Calculated properties

* orthorhombic CoPdNi₄ (space group Cmmm, No. 65): r²SCAN unit-cell volume 137.0 Å³, number of atoms in the cell 12
* orthorhombic Ti₄C₃N (space group Cmmm, No. 65): r²SCAN unit cell volume 159.2 Å³, number of atoms in the cell 16